tetragonal Cs2CoMn2S4 (space group I-42d, #122) by DFT-r2SCAN => calculated band gap 0.9 eV
Ni2MnS2 (space group P-3m1) by DFT-r2SCAN => max. atomic moment 4.15 μ_B, magnetization 0.52 T, absolute spin polarisation at the Fermi level 68 %, energy change from FM to the most stable non-FM ordering 34 meV per magnetic atom
RbHf2N3 (space group P-3m1) by r²SCAN+rVV10 => mean atomic volume 14 Å3/atom
δ-Al3Ni2 (space group P-3m1, #164) by DFT-r2SCAN => DOS within ~0.2 eV of EF 0.236 states/eV per atom, intraband plasma frequency ωp (isotropic average) 5.381 eV, Drude ħω_p (ab-plane component) 5.785 eV, c-axis Drude plasma frequency 4.465 eV, direction-averaged resistivity scaling figure of merit (ρ0λ) 14.27 10⁻¹⁶ Ω m², basal-plane ρλ 12.30 10⁻¹⁶ Ω m²
Ca2AsBr (space group R-3m), on the lattice of Ca2AsI by DFT (LDA) => calculated Eg (direct) 1.349 eV
rhombohedral Ca3LaCu (space group R-3m, #166) by DFT-r2SCAN => density 2.81 g/cm3, cohesive energy (E_coh) 2.85 eV/atom
hexagonal Ti3Se4 (space group P6_3/m, #176) by PBEsol+DMFT at 600 K with a fixed double counting, paramagnetic => DFT+DMFT mass enhancement factor 1.3, DMFT electronic specific heat coefficient per formula unit 8.7 mJ/(mol K²), largest equal-time local moment along one axis in DMFT 1.61 μ_B, largest long-lived local moment along one axis in paramagnetic DMFT 0.2 μ_B
rhombohedral Rb4Ga4SiBr12 (space group R3, #146) by r²SCAN+rVV10 => net magnetic moment μ 0.0 μB/atom
monoclinic LaSbF6 (space group Cm, #8) by PBE0 => calculated band gap 6.9 eV
layered polysilane (SiH) by DFT-r2SCAN => calculated band gap 2.3 eV
tetragonal Cs4UO5 (space group I4, #79) by r²SCAN+rVV10 => net magnetic moment μ 0.0 μB/atom
monoclinic Na3Y2Co9O18 (space group C2/m, #12), temperature: 300 by Boltzmann equation in r²SCAN => average κL at 300 K (BTE, r2SCAN) 23.46 W m⁻¹ K⁻¹, r2SCAN phonon thermal conductivity κph in the direction of poorest heat conduction at 300 K 7.91 W m⁻¹ K⁻¹, ratio of the largest to the smallest principal lattice thermal conductivity at 300 K calculated with r2SCAN 4.2, mean relative phonon linewidth at 300 K (r2SCAN) 0.6 %, fraction of the phonon thermal conductivity carried by interband tunneling at 300 K (r2SCAN BTE) 3 %
monoclinic GaSe (space group C2/m, #12) by r²SCAN+rVV10 => average electron effective mass 0.24 mₑ [observed: GaSe (hexagonal, P63/mmc): electron mass 0.5 m_e (in the basal plane)]
monoclinic Pb3Cr2O8 (space group C2/c, #15) by r²SCAN+U => density 7.13 g/cm3, energy relative to the most stable decomposition products 82 meV per atom
rhombohedral Ba2AcPaO6 (space group R-3, #148) by DFT-HSE06 => calculated Eg (direct) 5.16 eV
rhombohedral Lu2BiInO6 (space group R3, #146) by r²SCAN+U => net magnetic moment μ 0.0 μB/atom